With DFT (PBEsol), we obtain for B2PSb in C2/m (remark: without LO-TO splitting) a highest phonon wavenumber at q = 0 (without LO–TO splitting) of 461 cm-1.
Calculations on ZrPdAl in No. 194 with EAM (force field) (remark: without LO-TO splitting) yield a highest phonon wavenumber at q = 0 (without LO–TO splitting) of 245 cm-1.
With MACE-MPA-0 (machine-learned potential), we obtain for quaternary Heusler MnCoNiSn (remark: without LO-TO splitting) a highest phonon wavenumber at q = 0 (without LO–TO splitting) of 203 cm-1.
With DFT (PBEsol), we obtain for CeSc2In3 in No. 123 (remark: without LO-TO splitting) a highest phonon wavenumber at q = 0 (without LO–TO splitting) of 195 cm-1.
With DFT (PBEsol), we obtain for In3Ga2AlN6 in No. 156 (remark: without LO-TO splitting) a highest phonon wavenumber at q = 0 (without LO–TO splitting) of 762 cm-1.
Calculations on Sr2Hg2PAs in No. 187 with vdW-DF-C09 (remark: without LO-TO splitting) yield a highest phonon wavenumber at q = 0 (without LO–TO splitting) of 172 cm-1.
With r²SCAN+rVV10, we obtain for Ba2Hf3Se8 in No. 12 (remark: without LO-TO splitting) a highest phonon wavenumber at q = 0 (without LO–TO splitting) of 215 cm-1.
Calculations on Ca2PbO4 in No. 139 with DFT (PBEsol) (remark: without LO-TO splitting) yield a highest phonon wavenumber at q = 0 (without LO–TO splitting) of 667 cm-1.